* TaN(11-20) (P-6m2)/hexagonal ZnO(11-20) stack: r2SCAN+rVV10 (remark: this method failed a lab check: work of separation) work of separation 2.71 J/m²
* monoclinic PbNaK2F8 in P2/m: r2SCAN field gradient Vzz (K) -2.56 ×10²¹ V/m², field gradient's asymmetry (K) 0.35, quadrupole coupling size (K) 3.73 MHz, highest NQR line (K) 1.90 MHz, field gradient Vzz (Na) -1.26 ×10²¹ V/m², field gradient's asymmetry (Na) 0.76
* Bi2O2S in I4/mmm, O vacancy: r2SCAN with HSE06 band edges (remark: further charges may be stable; By its imaginary polar vibration the perfect crystal would distort at 0 K, and these numbers are for the undistorted form) transition level above valence band (+2/0) 1.52 eV, transition level below conduction band (+2/0) 0.04 eV
* tetragonal Ir5Y3B2 in P4/mbm: r2SCAN mean Bader basin volume (Y) 13.2 Å³, mean Bader basin volume (Ir) 20.8 Å³, mean Bader basin volume (B) 7.1 Å³
* orthorhombic MgSr2As2 in Cmc21, O_As, site 4a: 0 0.17 0.73: r2SCAN+rVV10 with HSE06 band edges transition level above valence band (+1/0) 1.35 eV, transition level below conduction band (+1/0) 0.50 eV, transition level above valence band (0/-1) 1.76 eV, transition level below conduction band (0/-1) 0.09 eV
* orthorhombic Sc2ZnS4 in Pnma: r2SCAN volume 20.7 Å³ per atom
* MnFeGa in Pnma, (100) surface: r2SCAN work function 4.10 eV
* C4H6N2O in Fdd2: r2SCAN+rVV10 hole mass (along b) 2.1 m_e, hole mass (along c) 3.5 m_e, hole mass (along a) 3.8 m_e
* cubic YAgCs2I6 in Fm-3m: r2SCAN+rVV10 energy above hull 17 meV/atom, cohesive energy 3.21 eV/atom, density 4.75 g/cm³, formation energy with spin-orbit coupling -1.419 eV/atom
* Rb2Pu3AsO12 in P-1: r2SCAN+U electrons per atom (filled shells, As 4s) 0.7, band centre from the valence band top (filled shells, As 4s) -9.22 eV, electrons per atom (filled shells, As 4p) 1.1, band centre from the valence band top (filled shells, As 4p) -5.66 eV, electrons per atom (filled shells, O 2p) 4.6, band centre from the valence band top (filled shells, O 2p) -3.01 eV
* tetragonal TiOF2 in P4/mmm: r2SCAN energy above hull 109 meV/atom, cohesive energy 5.78 eV/atom, density 3.03 g/cm³; vs experiment: TiOF2 (cubic, Pm-3m): density = 3.09 g/cm³ (X-ray diffraction)
* Mg3Pt2ZnSi2 in P3m1: r2SCAN (remark: doubtful) resistivity from phonons at 300 K (along c) 111.0 μΩ cm